{"formula": "Sc4TiAu5", "sg": "P4/mmm", "xc": "r2SCAN", "optical absorption per unit volume of a small spherical particle in water between 400 and 700 nm [μm²/μm³]": 27, "optical absorption per unit volume of a small spherical particle in water between 700 and 1350 nm [μm²/μm³]": 8.2}
{"formula": "SrPt2ZnIn", "sg": "I-4m2", "xc": "r2SCAN", "second-order elastic constant C11 [GPa]": 113, "second-order elastic constant C12 [GPa]": 68.7, "second-order elastic constant C13 [GPa]": 89.5, "second-order elastic constant C33 [GPa]": 152, "second-order elastic constant C44 [GPa]": 27.3, "second-order elastic constant C66 [GPa]": 23.8}
{"formula": "La2Fe9Al", "sg": "Cmmm", "xc": "r2SCAN", "m(La) [μB]": -0.33, "m(Al) [μB]": -0.16}
{"formula": "CaMg14Ti", "sg": "Pm", "xc": "r2SCAN", "volume [Å³/atom]": 23}
{"formula": "PdZn7", "sg": "Fm-3m", "xc": "r2SCAN", "formation enthalpy [eV/atom]": -0.2}
{"formula": "W2Ru5SiB2", "sg": "P4/mbm", "xc": "r2SCAN", "bare conduction-electron plasma energy Ep [eV]": 3.56, "smallest principal Drude plasma energy ħω_p [eV]": 2.22, "percentage of solar radiation absorbed by an opaque slab [%]": 45, "visible transmittance T_vis at a film thickness of 10 nm [%]": 16, "width of the hyperbolic region [eV]": 0.18, "mean imaginary dielectric constant ε₂ due to interband transitions at wavelengths of 800 to 2500 nm": 20}
{"formula": "Ag2BeSiSe4", "sg": "I-4", "case": "Si on the Se site", "xc": "r2SCAN with HSE06 band edges", "remark": "further charges may be stable", "charge-state transition level (0/−) referenced to the VBM [eV]": 1.31, "charge-state transition level (0/−) under the CBM [eV]": 1.13, "charge-state transition level (−/2−) referenced to the VBM [eV]": 2.41, "charge-state transition level (−/2−) under the CBM [eV]": 0.03}
{"formula": "Sr2P (11-20)", "sg": "R-3m", "case": "8.9 Å film", "xc": "r2SCAN+rVV10", "E_surf [J/m2]": 0.7}